Simulation summary

r²SCAN+U+rVV10 run on RbCo2MnBr8 (space group R-3) finished: energy above hull = 87 meV/atom, states at Fermi level = 0.56 per eV per atom, unenhanced Sommerfeld coefficient = 15.7 mJ/(mol K²), density = 4.30 g/cm³
r2SCAN run on Al3SrZn2 (space group #191) finished: energy above hull = 50 meV/atom, cohesive energy = 2.82 eV/atom, states at Fermi level = 0.42 per eV per atom, unenhanced Sommerfeld coefficient = 5.94 mJ/(mol K²), density = 4.23 g/cm³
r2SCAN run on Ag4MgZn2 (space group #139) finished: energy above hull = 77 meV/atom, cohesive energy = 2.33 eV/atom, states at Fermi level = 0.31 per eV per atom, unenhanced Sommerfeld coefficient = 5.11 mJ/(mol K²), density = 8.06 g/cm³
r2SCAN run on Ge2MgRh2Y (space group #164) finished: energy above hull = 15 meV/atom, cohesive energy = 4.91 eV/atom, states at Fermi level = 0.42 per eV per atom, unenhanced Sommerfeld coefficient = 5.94 mJ/(mol K²), density = 7.37 g/cm³
r2SCAN run on Pd5SbSe (space group P4/mmm) finished: energy above hull = 79 meV/atom, cohesive energy = 3.94 eV/atom, states at Fermi level = 0.66 per eV per atom, unenhanced Sommerfeld coefficient = 10.92 mJ/(mol K²), density = 10.31 g/cm³, formation energy with spin-orbit coupling = -0.282 eV/atom
r2SCAN run on Ba3Ga2Zn4 (space group #12) finished: energy above hull = 53 meV/atom, cohesive energy = 2.27 eV/atom, states at Fermi level = 0.80 per eV per atom, unenhanced Sommerfeld coefficient = 17.01 mJ/(mol K²), density = 5.24 g/cm³
r2SCAN run on Ti2Nb6Rh (space group C2/m) finished: energy above hull = 73 meV/atom, cohesive energy = 6.08 eV/atom, states at Fermi level = 1.17 per eV per atom, unenhanced Sommerfeld coefficient = 24.75 mJ/(mol K²), density = 8.13 g/cm³
r2SCAN run on K2Pd3PaS6 (space group Fmmm) finished: energy above hull = 9 meV/atom, cohesive energy = 4.34 eV/atom, states at Fermi level = 0.47 per eV per atom, unenhanced Sommerfeld coefficient = 13.3 mJ/(mol K²), density = 4.70 g/cm³, formation energy with spin-orbit coupling = -1.172 eV/atom
r2SCAN run on Pd2Si2Sr (space group #139) finished: energy above hull = 0.0 meV/atom, cohesive energy = 4.63 eV/atom, states at Fermi level = 0.54 per eV per atom, unenhanced Sommerfeld coefficient = 6.40 mJ/(mol K²), density = 6.40 g/cm³
r2SCAN run on CoH5Zr2 (space group #130) finished: energy above hull = 43 meV/atom, cohesive energy = 3.94 eV/atom, states at Fermi level = 0.21 per eV per atom, unenhanced Sommerfeld coefficient = 3.84 mJ/(mol K²), density = 6.10 g/cm³
r2SCAN run on AlFe7ZnZr3 (space group #160) finished: energy above hull = 60 meV/atom, cohesive energy = 4.74 eV/atom, states at Fermi level = 0.46 per eV per atom, unenhanced Sommerfeld coefficient = 12.8 mJ/(mol K²), density = 7.28 g/cm³
r2SCAN run on AlCr6Sn (space group #148) finished: energy above hull = 163 meV/atom, cohesive energy = 3.38 eV/atom, states at Fermi level = 0.53 per eV per atom, unenhanced Sommerfeld coefficient = 9.92 mJ/(mol K²), density = 6.07 g/cm³, formation energy with spin-orbit coupling = 0.092 eV/atom
r2SCAN run on CoSiTa4 (space group #124) finished: energy above hull = 25 meV/atom, cohesive energy = 7.28 eV/atom, states at Fermi level = 0.71 per eV per atom, unenhanced Sommerfeld coefficient = 10.02 mJ/(mol K²), density = 14.22 g/cm³, formation energy with spin-orbit coupling = -0.419 eV/atom
r2SCAN run on Mg2Rh3Ti (space group #123) finished: energy above hull = 24 meV/atom, cohesive energy = 4.80 eV/atom, states at Fermi level = 0.33 per eV per atom, unenhanced Sommerfeld coefficient = 4.62 mJ/(mol K²), density = 7.63 g/cm³
r2SCAN run on Ta4W5 (space group #164) finished: energy above hull = 0.0 meV/atom, cohesive energy = 8.08 eV/atom, states at Fermi level = 0.59 per eV per atom, unenhanced Sommerfeld coefficient = 12.51 mJ/(mol K²), density = 18.17 g/cm³, formation energy with spin-orbit coupling = -0.110 eV/atom
r2SCAN run on Ga3Ir2RhZn3 (space group #189) finished: energy above hull = 109 meV/atom, cohesive energy = 3.98 eV/atom, states at Fermi level = 0.38 per eV per atom, unenhanced Sommerfeld coefficient = 8.10 mJ/(mol K²), density = 11.39 g/cm³, formation energy with spin-orbit coupling = -0.347 eV/atom
r²SCAN+rVV10 run on Cr2RbSe4 (space group #12) finished: energy above hull = 34 meV/atom, cohesive energy = 3.67 eV/atom, states at Fermi level = 0.35 per eV per atom, unenhanced Sommerfeld coefficient = 5.74 mJ/(mol K²), density = 4.58 g/cm³
r2SCAN run on Ni3C (space group Pnma) finished: energy above hull = 111 meV/atom, cohesive energy = 5.28 eV/atom, states at Fermi level = 0.57 per eV per atom, unenhanced Sommerfeld coefficient = 5.36 mJ/(mol K²), density = 8.60 g/cm³ [expt.: Ni3C (R-3c): density 7.97 g/cm³]
r2SCAN run on Ca3Ir4Ge13 (space group Pm-3n) finished: energy above hull = 35 meV/atom, cohesive energy = 4.68 eV/atom, states at Fermi level = 0.34 per eV per atom, unenhanced Sommerfeld coefficient = 16.2 mJ/(mol K²), density = 8.23 g/cm³, formation energy with spin-orbit coupling = -0.411 eV/atom
r2SCAN run on Ga5Ir6Mn (space group #65) finished: energy above hull = 0.0 meV/atom, cohesive energy = 5.49 eV/atom, states at Fermi level = 0.15 per eV per atom, unenhanced Sommerfeld coefficient = 4.2 mJ/(mol K²), density = 15.56 g/cm³, formation energy with spin-orbit coupling = -0.451 eV/atom
r2SCAN run on Sc6Ga2Al (space group Immm) finished: energy above hull = 23 meV/atom, cohesive energy = 4.18 eV/atom, states at Fermi level = 0.52 per eV per atom, unenhanced Sommerfeld coefficient = 10.98 mJ/(mol K²), density = 3.72 g/cm³
r2SCAN run on Ca2Ga3GePt2 (space group #8) finished: energy above hull = 21 meV/atom, cohesive energy = 4.32 eV/atom, states at Fermi level = 0.34 per eV per atom, unenhanced Sommerfeld coefficient = 6.48 mJ/(mol K²), density = 8.28 g/cm³, formation energy with spin-orbit coupling = -0.823 eV/atom
r2SCAN run on ordered Au2In0.5Ga0.5Bi (space group #10) finished: energy above hull = 77 meV/atom, cohesive energy = 3.00 eV/atom, states at Fermi level = 0.42 per eV per atom, unenhanced Sommerfeld coefficient = 3.92 mJ/(mol K²), density = 12.65 g/cm³, formation energy with spin-orbit coupling = -0.044 eV/atom
r2SCAN run on ordered Mg0.5Zn0.5Rh3 (space group #12) finished: energy above hull = 36 meV/atom, cohesive energy = 4.69 eV/atom, states at Fermi level = 0.65 per eV per atom, unenhanced Sommerfeld coefficient = 6.16 mJ/(mol K²), density = 10.59 g/cm³